r2SCAN meta-GGA run on PtRh5Ta6 (No. 71) finished: atomic volume = 15.7 Å³ per atom
rev-vdW-DF2 run on Hf2S2Se4W (No. 156) finished: atomic volume = 22.3 Å³ per atom
PET-OMat-S (machine-learned potential) run on Bi2PdPt2 (No. 166) finished: atomic volume = 21.9 Å³ per atom
HSE06+D3 run on CF2Sc2 (No. 166), biaxially strained by +2.25% in the (0001) plane finished: atomic volume = 13.7 Å³ per atom
OFR2 run on LaPt2TiZn (No. 119) finished: atomic volume = 19.4 Å³ per atom
HSE06+D3 run on hafnium triselenide (HfSe3) (No. 11), uniaxial [010] strain of -0.75% finished: atomic volume = 23.6 Å³ per atom
r2SCAN meta-GGA run on W2Ni3B (P63/mmc) finished: atomic volume = 11.2 Å³ per atom
r2SCAN meta-GGA run on Hg5Ni3O8 (R-3m) finished: atomic volume = 13.9 Å³ per atom
DFT (PBEsol) run on barium aluminum niobate (Ba2AlNbO6) (No. 225), under 1.5 GPa finished: atomic volume = 12.4 Å³ per atom
r2SCAN+U run on NaCu2O2 (C2/m) finished: atomic volume = 11.7 Å³ per atom
r2SCAN meta-GGA run on Co7Ge3Mn2 (No. 139) finished: atomic volume = 11.5 Å³ per atom
r2SCAN meta-GGA run on NbPd3Zr4 (No. 123) finished: atomic volume = 18.9 Å³ per atom
GFN1-xTB (tight binding) run on ordered Si0.5Sn0.5 (No. 51) finished: atomic volume = 26.9 Å³ per atom
r2SCAN+D3(BJ) run on HfZr2S4Se2 (P-3m1) finished: atomic volume = 23.5 Å³ per atom
AM05 run on CoIn2Y (No. 63) finished: atomic volume = 19.9 Å³ per atom
r2SCAN meta-GGA run on In5Mg4Pd2 (No. 10) finished: atomic volume = 20.9 Å³ per atom